{"compound": "η-Ti4Fe2O", "method": "DFT (r2SCAN)", "Ti 3d PDOS at EF (states/eV/Ti atom)": 0.40, "Fe 3d PDOS at EF (states/eV/Fe atom)": 0.39, "O 2p PDOS at EF (states/eV/O atom)": 0.015}
{"compound": "Cu1 Ga2 Pd1", "space_group": "P4/mmm, No. 123", "method": "DFT (r2SCAN)", "Pd 4d PDOS at EF (states/eV/Pd atom)": 0.15, "Cu 3d PDOS at EF (states/eV/Cu atom)": 0.12, "Ga 4s PDOS at EF (states/eV/Ga atom)": 0.093, "Ga 4p PDOS at EF (states/eV/Ga atom)": 0.26}
{"compound": "Ag2 Ba1 Ga1 Mg1", "space_group": "Imm2, No. 44", "method": "DFT (r2SCAN)", "Ba 5d PDOS at EF (states/eV/Ba atom)": 0.76, "Ag 4d PDOS at EF (states/eV/Ag atom)": 0.054, "Ga 4s PDOS at EF (states/eV/Ga atom)": 0.048, "Ga 4p PDOS at EF (states/eV/Ga atom)": 1.07}
{"compound": "Eu1 Ga2", "space_group": "Imma, No. 74", "method": "DFT (r2SCAN)", "Eu 5d PDOS at EF (states/eV/Eu atom)": 0.58, "Eu 4f PDOS at EF (states/eV/Eu atom)": 0.38, "Ga 4s PDOS at EF (states/eV/Ga atom)": 0.031, "Ga 4p PDOS at EF (states/eV/Ga atom)": 0.20}
{"compound": "Ce1 Eu1 N2", "space_group": "R-3m, No. 166", "method": "DFT (r2SCAN)", "Ce 5d PDOS at EF (states/eV/Ce atom)": 0.061, "Ce 4f PDOS at EF (states/eV/Ce atom)": 0.29, "Eu 5d PDOS at EF (states/eV/Eu atom)": 0.076, "Eu 4f PDOS at EF (states/eV/Eu atom)": 2.52, "N 2p PDOS at EF (states/eV/N atom)": 0.045}
{"compound": "MgZrPd", "space_group": "P-62m", "method": "DFT (r2SCAN)", "Zr 4d PDOS at EF (states/eV/Zr atom)": 1.38, "Pd 4d PDOS at EF (states/eV/Pd atom)": 0.17}
{"compound": "Ba1 Ca2 Cu1 La1", "space_group": "P4/mmm, No. 123", "method": "DFT (r2SCAN)", "Ba 5d PDOS at EF (states/eV/Ba atom)": 1.42, "Ca 3d PDOS at EF (states/eV/Ca atom)": 0.69, "La 5d PDOS at EF (states/eV/La atom)": 1.49, "La 4f PDOS at EF (states/eV/La atom)": 0.15, "Cu 3d PDOS at EF (states/eV/Cu atom)": 0.075}
{"compound": "Au4 Ge2 La1", "space_group": "P4_2/mnm, No. 136", "method": "DFT (r2SCAN)", "La 5d PDOS at EF (states/eV/La atom)": 0.62, "La 4f PDOS at EF (states/eV/La atom)": 0.095, "Au 5d PDOS at EF (states/eV/Au atom)": 0.12, "Ge 4s PDOS at EF (states/eV/Ge atom)": 0.060, "Ge 4p PDOS at EF (states/eV/Ge atom)": 0.49}